DFT results

Within PBEsol, Ti₃MoCN in Amm2 is found to have a minimum optical phonon frequency ω_min at the Γ point (imaginary modes negative) of -25.64 1/cm. Within WC, ZrAs in P63/mmc (started as NiAs type) (remark: doubtful: it includes the strain energy of another functional's geometry) is found to have a total energy with respect to the P63/mmc structure of 82.41 meV per atom. A neutral iron vacancy defect (site 3 of 4) in rhombohedral Fe₁₇Y₂N₃ (44 atoms per supercell) was studied in HSE06, where its total spin moment ms of the cell equals 94.7 Bohr magnetons and its highest spin moment of any atom equals 3.232 Bohr magnetons. MnAgNa₂Br₆ in P1 was studied in r2SCAN+U+rVV10, where its average volume per atom equals 26.8 Å³/atom. Al₇Mg₂ in P3̄1m was studied in r2SCAN, where its average energy of a set of vacancies equals 0.82 eV. Within r2SCAN+rVV10, PaTlBr₆ in R3̄ is found to have a magnitude of CQ(Br) of 71.0 MHz and a highest Br NQR frequency of 36.7 MHz. GaInCl₃ in P2₁/c was studied in r2SCAN+rVV10, where its NN Ga–Cl separation equals 2.23 angstrom and its NN In–Cl separation equals 3.01 angstrom. Within r2SCAN, GdZnSn in P63/mmc (remark: the magnetic order is undecided) is found to have a total magnetic moment per atom of 2.55 μ_B/atom. Within r2SCAN+rVV10, a (101)-oriented surface of cesium tetrathiomolybdate (Cs₂MoS₄) in Pnma (top layer 2 S, then Cs, from the bulk band edges) is found to have a surface electron affinity (EA) of 3.69 eV. Within r2SCAN, YCoCuSi2 in I-4m2 is found to have a ρλ product along the least favorable axis of 18.5 ×10⁻¹⁶ Ω m² and a degree of spin polarization of the current of 52 %. The (110) surface of SrSmAlO4 in I4mm was studied in r2SCAN (remark: 4f levels left out), where its surface ionization energy equals 5.76 eV. a Zr₅Si₃ contact to Ge(001) was studied in r2SCAN with HSE06 band edges, where its ΦBn equals 0.54 eV and its ΦBp equals 0.11 eV. 5H-AlCaSi was studied in r2SCAN, where its lightness (L*) equals 70, its CIE a* equals -2, its CIE b* equals -1 and its C* equals 3. Co on Zn's site in HgZnTe2 in P-4m2 was studied in r2SCAN+rVV10 with HSE06 band edges, where its (0/-1) defect level above the top of the valence band equals 0.96 eV and its (0/-1) defect level below the bottom of the conduction band equals 0.01 eV. CrAlAsO₆ in P3̄1c was studied in r2SCAN+U, where its bulk/shear modulus ratio equals 1.57, its longitudinal elastic wave velocity (vl) equals 8.95 km s⁻¹, its S-wave velocity VS equals 5.25 km s⁻¹, its Debye sound velocity vD equals 5.82 km s⁻¹, its Debye temperature equals 830 K and its κL,min equals 2.5 W/(m K). Within r2SCAN, CoFeMnSi in F4̄3m is found to have a square root of the per-axis mean-square displacement (MSD) of Mn at 0 K of 0.036 angstrom, a square root of the per-axis mean-square displacement (MSD) of Fe at 0 K of 0.037 angstrom, a square root of the per-axis mean-square displacement (MSD) of Co at 0 K of 0.037 angstrom and a square root of the per-axis mean-square displacement (MSD) of Si at 0 K of 0.045 angstrom.